Simulation summary

HSE06+D3 predicts that CdAlSbTe in R3m has a conventional cell volume (hexagonal axes) of 375.5 Å³ and a number of atoms in the cell of 12.
GGA-PBE gives tetragonal Li4O4W in I4/m, #87 a conventional cell volume (18 atoms) of 189.8 Å³.
r²SCAN gives La3Ni4 in R-3m a conventional cell volume (hexagonal axes) of 489.1 Å³ and a number of atoms in the cell of 21.
vdW-DF-cx predicts that cubic AuTiZn2 in Fm-3m, #225 has a conventional cell volume of 238.4 Å³, a number of formula units Z of 4 and a volume per atom of 14.90 Å³.
GGA-PBEsol gives La2CuAl3 in Cm a conventional cell volume (12 atoms) of 262.3 Å³ and a volume per atom of 21.86 Å³.
PET-MAD-S 1.6 (machine-learned potential) predicts that orthorhombic In3P2Sb in C2221, #20 has a conventional cell volume (Z = 4) of 683.4 Å³ and a volume per atom of 28.48 Å³.
r²SCAN+U gives monoclinic Co3F5O in Pm, #6 a conventional cell volume (18 atoms) of 202.3 Å³.
r²SCAN gives monoclinic InIr2Tb2 in C2/c, #15 a conventional cell volume (20 atoms) of 433.8 Å³.
GGA-PBE gives orthorhombic HfSi4Ti2V in Pmmm, #47 a conventional cell volume of 120.2 Å³ and a number of atoms in the cell of 8.
r²SCAN gives tetragonal Al2InP3 in I-4m2, #119 a conventional cell volume (12 atoms) of 265.0 Å³ and a volume per atom of 22.08 Å³.
GGA-PBEsol gives tetragonal GaSi2Y2 in P4/mbm, #127 a conventional cell volume of 198.4 Å³ and a number of atoms in the cell of 10.
GGA-PBEsol predicts that orthorhombic Al4GeLa2SiZn2 in Amm2, #38 has a conventional cell volume (20 atoms) of 384.0 Å³ and a volume per atom of 19.20 Å³.
HISS gives trigonal C5Si3TiW in P3m1, #156 a conventional cell volume of 112.0 Å³ and a number of atoms in the cell of 10.
r²SCAN+rVV10 predicts that Cs4Tc2TeCl10 in I4/mmm has a conventional cell volume (Z = 2) of 1097 Å³ and a volume per atom of 32.27 Å³.
r²SCAN gives tetragonal Nb4TiW2Zn in P4mm, #99 a conventional cell volume of 134.2 Å³, a number of atoms in the cell of 8 and a volume per atom of 16.77 Å³.
SCAN gives monoclinic ordered Si0.75Ge0.25O2 in C2, #5 a conventional cell volume (24 atoms) of 339.3 Å³ and a volume per atom of 14.14 Å³.
r²SCAN gives orthorhombic AlAs2K2Na in Ibam, #72 a conventional cell volume (24 atoms) of 650.9 Å³.
vdW-DF-cx predicts that trigonal Mo2Se3Te in P3m1, #156 has a conventional cell volume of 126.8 Å³ and a number of formula units Z of 1.
GGA-PBEsol predicts that monoclinic Hf5N6Sn in C2/m, #12 has a conventional cell volume (24 atoms) of 287.7 Å³.
GGA-PBE predicts that rock salt lithium hydride has a conventional cell volume (8 atoms) of 64.57 Å³.
SG4 predicts that tetragonal AuIr5 in P4/mmm, #123 has a conventional cell volume of 87.11 Å³, a number of atoms in the cell of 6 and a volume per atom of 14.52 Å³.
TM gives tetragonal AlIrRu3Ta3 in I4mm, #107 a conventional cell volume of 484.9 Å³ and a number of atoms in the cell of 32.
vdW-DF-cx gives cubic AgTi in Pm-3m, #221 a conventional cell volume (2 atoms) of 33.88 Å³.
optB88-vdW predicts that orthorhombic P2Se5 (phosphorus pentaselenide) in Fdd2, #43 has a conventional cell volume of 1618 Å³ and a number of atoms in the cell of 56.